When MnPdIrO6 in P-31c is calculated with r2SCAN+U, the electrons per atom (filled shells, O 2p) is 4.8 and the band centre from the Fermi level (filled shells, O 2p) is -4.02 eV. When Hf2Ta2Ru in I4/mmm is calculated with DFT (r2SCAN), the electrons per atom (filled shells, Hf 5d) is 3.0, the band centre from the Fermi level (filled shells, Hf 5d) is -2.10 eV, the electrons per atom (filled shells, Ta 5d) is 4.1, the band centre from the Fermi level (filled shells, Ta 5d) is -1.64 eV, the electrons per atom (filled shells, Ru 4d) is 7.4 and the band centre from the Fermi level (filled shells, Ru 4d) is -2.47 eV. We ran DFT (r2SCAN) on LaMnOSe2 in C2/m and found that its electrons per atom (filled shells, La 5d) is 1.3, its band centre from the Fermi level (filled shells, La 5d) is -3.85 eV, its electrons per atom (filled shells, La 4f) is 0.2, its band centre from the Fermi level (filled shells, La 4f) is -2.98 eV, its electrons per atom (filled shells, Mn 3d) is 5.2 and its band centre from the Fermi level (filled shells, Mn 3d) is -3.63 eV. We ran DFT (r2SCAN) on LiHoPtSn in F-43m and found that its electrons per atom (filled shells, Ho 5d) is 2.4, its band centre from the valence band top (filled shells, Ho 5d) is -2.56 eV, its electrons per atom (filled shells, Pt 5d) is 9.0, its band centre from the valence band top (filled shells, Pt 5d) is -3.60 eV, its electrons per atom (filled shells, Sn 5s) is 1.3 and its band centre from the valence band top (filled shells, Sn 5s) is -8.06 eV. We ran DFT (r2SCAN) on Ti2Rh2Zn in Immm and found that its electrons per atom (filled shells, Ti 3d) is 2.9, its band centre from the Fermi level (filled shells, Ti 3d) is -2.16 eV, its electrons per atom (filled shells, Rh 4d) is 8.4, its band centre from the Fermi level (filled shells, Rh 4d) is -3.13 eV, its electrons per atom (filled shells, Zn 3d) is 9.9 and its band centre from the Fermi level (filled shells, Zn 3d) is -7.32 eV. We ran DFT (r2SCAN) on TaNi6In in P4/mmm and found that its electrons per atom (filled shells, Ta 5d) is 4.1, its band centre from the Fermi level (filled shells, Ta 5d) is -3.63 eV, its electrons per atom (filled shells, Ni 3d) is 8.9, its band centre from the Fermi level (filled shells, Ni 3d) is -2.07 eV, its electrons per atom (filled shells, In 5s) is 1.3 and its band centre from the Fermi level (filled shells, In 5s) is -6.83 eV. We ran DFT (r2SCAN) on ErCoIn5 in P4/mmm and found that its electrons per atom (filled shells, In 5p) is 2.0 and its band centre from the Fermi level (filled shells, In 5p) is -3.49 eV. We ran DFT (r2SCAN) on ZrTi2Rh4As4 in Pm and found that its electrons per atom (filled shells, As 4s) is 1.6, its band centre from the Fermi level (filled shells, As 4s) is -12.17 eV, its electrons per atom (filled shells, As 4p) is 3.6 and its band centre from the Fermi level (filled shells, As 4p) is -4.40 eV. We ran r2SCAN+U+rVV10 on Cs3VCl7 in P4/mbm and found that its electrons per atom (filled shells, Cs 5p) is 6.0, its band centre from the valence band top (filled shells, Cs 5p) is -6.26 eV, its electrons per atom (filled shells, V 3d) is 3.3, its band centre from the valence band top (filled shells, V 3d) is -2.74 eV, its electrons per atom (filled shells, Cl 3p) is 5.5 and its band centre from the valence band top (filled shells, Cl 3p) is -1.68 eV. When URu6P4 in P-6m2 is calculated with DFT (r2SCAN), the electrons per atom (filled shells, U 6d) is 2.8, the band centre from the Fermi level (filled shells, U 6d) is -3.74 eV, the electrons per atom (filled shells, U 5f) is 2.9, the band centre from the Fermi level (filled shells, U 5f) is -0.93 eV, the electrons per atom (filled shells, Ru 4d) is 7.3 and the band centre from the Fermi level (filled shells, Ru 4d) is -2.93 eV. When MgMo2O4 in Cm is calculated with r2SCAN+U, the electrons per atom (filled shells, Mo 4d) is 4.1, the band centre from the valence band top (filled shells, Mo 4d) is -3.48 eV, the electrons per atom (filled shells, O 2p) is 5.1 and the band centre from the valence band top (filled shells, O 2p) is -4.53 eV. When Mn4Ni15Ga in P4/mmm is calculated with DFT (r2SCAN), the electrons per atom (filled shells, Ga 4p) is 2.6 and the band centre from the Fermi level (filled shells, Ga 4p) is -4.34 eV.